At the DFT-r2SCAN level, Ni2Al (Pnma) shows a product of resistivity and electron mean free path along the least favourable axis of 24.8 ×10⁻¹⁶ Ω m².
According to DFT-r2SCAN, Ba2Pd2Cu15 (R-3m) has a product of resistivity and electron mean free path along the least favourable axis of 21.1 ×10⁻¹⁶ Ω m².
According to DFT-r2SCAN, SrCu2Si (Cmcm) has a product of resistivity and electron mean free path along the least favourable axis of 15.1 ×10⁻¹⁶ Ω m².
At the DFT-r2SCAN level, La3Rh4In4 (Immm) shows a product of resistivity and electron mean free path along the least favourable axis of 32.7 ×10⁻¹⁶ Ω m².
At the DFT-r2SCAN level, Ag2Mg3Pt (P4/mmm) shows a product of resistivity and electron mean free path along the least favourable axis of 12.8 ×10⁻¹⁶ Ω m².
According to DFT-r2SCAN, Ag3AlSc3Se8 (R-3m) has a product of resistivity and electron mean free path along the least favourable axis of 43.5 ×10⁻¹⁶ Ω m².
According to DFT-r2SCAN, MgMnRh2 (P4/mmm) has a product of resistivity and electron mean free path along the least favourable axis of 14.9 ×10⁻¹⁶ Ω m².
According to DFT-r2SCAN, AuPd8Sb2 (Cm) has a product of resistivity and electron mean free path along the least favourable axis of 22.3 ×10⁻¹⁶ Ω m².
At the DFT-r2SCAN level, Mn3Pd3Pt2 (Cmmm) shows a product of resistivity and electron mean free path along the least favourable axis of 16.0 ×10⁻¹⁶ Ω m² and a spin polarization of the current of 16 %.
At the DFT-r2SCAN level, NiPd3Sb2 (Ibam) shows a product of resistivity and electron mean free path along the least favourable axis of 14.5 ×10⁻¹⁶ Ω m².
At the DFT-r2SCAN level, Hf3Pd12V (P4/mmm) shows a product of resistivity and electron mean free path along the least favourable axis of 59.0 ×10⁻¹⁶ Ω m² and a spin polarization of the current of -5 %.
According to DFT-r2SCAN, Co2In2PdSc5 (P4/mbm) has a product of resistivity and electron mean free path along the least favourable axis of 29.9 ×10⁻¹⁶ Ω m².
According to DFT-r2SCAN, Ag9Ca3Ga2 (Immm) has a product of resistivity and electron mean free path along the least favourable axis of 25.9 ×10⁻¹⁶ Ω m².
According to DFT-r2SCAN, Au2Mg2SrZn2 (R-3m) has a product of resistivity and electron mean free path along the least favourable axis of 23.9 ×10⁻¹⁶ Ω m².
At the DFT-r2SCAN level, AuGeLaZn2 (I4mm) shows a product of resistivity and electron mean free path along the least favourable axis of 18.3 ×10⁻¹⁶ Ω m².
According to DFT-r2SCAN, Pd2Ti (Immm) has a product of resistivity and electron mean free path along the least favourable axis of 20.1 ×10⁻¹⁶ Ω m².
At the DFT-r2SCAN level, AgMg4Rh3 (I4/mmm) shows a product of resistivity and electron mean free path along the least favourable axis of 16.8 ×10⁻¹⁶ Ω m².
At the DFT-r2SCAN level, Cu2InSSe2 (Cc) shows a product of resistivity and electron mean free path along the least favourable axis of 34.7 ×10⁻¹⁶ Ω m².
At the DFT-r2SCAN level, ZrTi2PtN (P4/mmm) shows a product of resistivity and electron mean free path along the least favourable axis of 15.7 ×10⁻¹⁶ Ω m² and a spin polarization of the current of -7 %.
According to DFT-r2SCAN, Ge3NiY2 (Pmm2) has a product of resistivity and electron mean free path along the least favourable axis of 29.3 ×10⁻¹⁶ Ω m².
At the DFT-r2SCAN level, Mn3Rh (I4/mmm) shows a product of resistivity and electron mean free path along the least favourable axis of 29.8 ×10⁻¹⁶ Ω m² and a spin polarization of the current of -18 %.
At the DFT-r2SCAN level, Hf3N8Sc5 (R-3m) shows a product of resistivity and electron mean free path along the least favourable axis of 12.5 ×10⁻¹⁶ Ω m².
At the r²SCAN+rVV10 level, Ag3Pd3Te8 (R-3m) shows a product of resistivity and electron mean free path along the least favourable axis of 23.0 ×10⁻¹⁶ Ω m².
At the r²SCAN+rVV10 level, Ba2PtRh (R3m) shows a product of resistivity and electron mean free path along the least favourable axis of 121 ×10⁻¹⁶ Ω m² and a spin polarization of the current of 44 %.
According to DFT-r2SCAN, MgSc3Zr4 (P-1) has a product of resistivity and electron mean free path along the least favourable axis of 30.3 ×10⁻¹⁶ Ω m².
At the DFT-r2SCAN level, Ag5AuZn6 (Cmmm) shows a product of resistivity and electron mean free path along the least favourable axis of 9.83 ×10⁻¹⁶ Ω m².
According to DFT-r2SCAN, As2AuTi6 (P-62m) has a product of resistivity and electron mean free path along the least favourable axis of 48.5 ×10⁻¹⁶ Ω m².
According to DFT-r2SCAN, CaRh6SiSn3 (P-6m2) has a product of resistivity and electron mean free path along the least favourable axis of 25.4 ×10⁻¹⁶ Ω m².
At the DFT-r2SCAN level, Mg2Ni3Rh (R-3m) shows a product of resistivity and electron mean free path along the least favourable axis of 10.6 ×10⁻¹⁶ Ω m² and a spin polarization of the current of 7 %.
According to DFT-r2SCAN, Au2Ca2Cu (Immm) has a product of resistivity and electron mean free path along the least favourable axis of 23.0 ×10⁻¹⁶ Ω m².
At the r²SCAN+rVV10 level, La6Sb2Se3Si (C2/m) shows a product of resistivity and electron mean free path along the least favourable axis of 30.3 ×10⁻¹⁶ Ω m².
At the DFT-r2SCAN level, GaIn2Ir2 (Immm) shows a product of resistivity and electron mean free path along the least favourable axis of 20.2 ×10⁻¹⁶ Ω m².